First-principles data

formula & space group & functional & remark & magnetic moment per formula unit [μB] \\
\hline
CuCrO3 & Cc & PBE+U & another spin order may be lower & 2.99 \\
Ti7V16WO32 & I-42m & r2SCAN+U & - & 0.00 \\
CsGa$_{3}$Th$_{3}$Te$_{3}$ & C2/m, No. 12 & r2SCAN+rVV10 & - & 0.00 \\
ZrNbMn$_{2}$ & P4/mmm, No. 123 & PBEsol & - & 0.37 \\
Al$_{5}$C$_{3}$N & P6$_{3}$/mmc, No. 194 & r2SCAN & - & 0.00 \\
ZrVSe$_{4}$ & P4/mmm, No. 123 & PBEsol & another spin order may be lower & 1.94 \\
NbP & I4$_{1}$md, No. 109 & r2SCAN & - & 0.00 \\
LiMn$_{2}$O$_{3}$F & Pnma, No. 62 & PBE+U & another spin order may be lower & 8.00 \\
Rb$_{2}$Ca$_{3}$Bi$_{2}$O$_{9}$ & R32, No. 155 & r2SCAN0 & - & 0.00 \\
W$_{2}$Sn & P4/nmm, No. 129 & r2SCAN & - & 0.00 \\
YFe$_{2}$Si$_{2}$ & I4/mmm, No. 139 & r2SCAN & - & 5.02 \\
Ti$_{6}$CuGa & P4/mmm, No. 123 & r2SCAN & - & 0.00 \\